Rb2Na2BaBi2 in R-3m; r²SCAN shifted to the HSE06 gap + SOC; long-wavelength limit of the optical refractive index n∞ 3.25; high-frequency dielectric constant 10.6; n at 589 nm 2.78; Δn(λ → ∞) 0.119; birefringence (λ = 589 nm) 0.047; direct-transition absorption onset at α = 1 × 10⁴ cm⁻¹ 0.52 eV
P4N4Br8 in P42/n; r²SCAN+rVV10 shifted to the HSE06 gap; long-wavelength limit of the optical refractive index n∞ 1.89; high-frequency dielectric constant 3.58; n at 589 nm 1.93; Δn(λ → ∞) 0.102; birefringence (λ = 589 nm) 0.112; Abbe number (νd) 31 [measured: P4N4Br8 (Pnma): refractive index = 1.812 (single crystal, greatest principal value)]
Ce3UN6 in R-3; r²SCAN shifted to the HSE06 gap; long-wavelength limit of the optical refractive index n∞ 3.00; high-frequency dielectric constant 9.02; n at 589 nm 3.49; Δn(λ → ∞) 0.129; birefringence (λ = 589 nm) 0.188; direct-transition absorption onset at α = 1 × 10⁴ cm⁻¹ 2.51 eV
Rb2MgBr4 in P21/m; r²SCAN+rVV10 shifted to the HSE06 gap; long-wavelength limit of the optical refractive index n∞ 1.66; high-frequency dielectric constant 2.75; n at 589 nm 1.68; Δn(λ → ∞) 0.012; birefringence (λ = 589 nm) 0.012; Abbe number (νd) 38
Na2Ce2US6 in C2/m; r²SCAN+rVV10 shifted to the HSE06 gap; long-wavelength limit of the optical refractive index n∞ 2.16; high-frequency dielectric constant 4.64; n at 589 nm 2.25; Δn(λ → ∞) 0.198; birefringence (λ = 589 nm) 0.242; direct-transition absorption onset at α = 1 × 10⁴ cm⁻¹ 2.75 eV
Ba2CeThO6 in P21/c; r²SCAN shifted to the HSE06 gap + SOC; long-wavelength limit of the optical refractive index n∞ 1.98; high-frequency dielectric constant 3.93; n at 589 nm 2.02; Δn(λ → ∞) 0.018; birefringence (λ = 589 nm) 0.019; Abbe number (νd) 31
BiScCr2O6 in R3; r²SCAN+U shifted to the HSE06 gap; long-wavelength limit of the optical refractive index n∞ 2.33; high-frequency dielectric constant 5.43; n at 589 nm 2.42; Δn(λ → ∞) 0.034; birefringence (λ = 589 nm) 0.032; Abbe number (νd) 21
RbNaSc2Cl8 in R-3; r²SCAN+rVV10 shifted to the HSE06 gap; long-wavelength limit of the optical refractive index n∞ 1.68; high-frequency dielectric constant 2.83; n at 589 nm 1.71; Δn(λ → ∞) 0.003; birefringence (λ = 589 nm) 0.003; Abbe number (νd) 36
pyrite-type NiS2 in Pa-3; r²SCAN shifted to the HSE06 gap; long-wavelength limit of the optical refractive index n∞ 2.99; high-frequency dielectric constant 8.92; n at 589 nm 3.31; direct-transition absorption onset at α = 1 × 10⁴ cm⁻¹ 2.55 eV; theoretical optical absorption onset relative to Eg 0.30 eV; direct-transition absorption onset at α = 10 × 10⁴ cm⁻¹ 2.86 eV
Na2BiSnBr8 in P2/m; r²SCAN+rVV10 shifted to the HSE06 gap; long-wavelength limit of the optical refractive index n∞ 2.63; high-frequency dielectric constant 6.92; n at 589 nm 2.16; Δn(λ → ∞) 1.262; birefringence (λ = 589 nm) 0.435; direct-transition absorption onset at α = 1 × 10⁴ cm⁻¹ 0.84 eV
C16H8O8Th in C2/c; r²SCAN+rVV10 shifted to the HSE06 gap; long-wavelength limit of the optical refractive index n∞ 1.71; high-frequency dielectric constant 2.92; n at 589 nm 1.76; Δn(λ → ∞) 0.193; birefringence (λ = 589 nm) 0.210; Abbe number (νd) 18
PbTm2Se4 in Pnma; r²SCAN+rVV10 shifted to the HSE06 gap; long-wavelength limit of the optical refractive index n∞ 2.82; high-frequency dielectric constant 7.96; n at 589 nm 3.10; Δn(λ → ∞) 0.021; birefringence (λ = 589 nm) 0.012; direct-transition absorption onset at α = 1 × 10⁴ cm⁻¹ 3.05 eV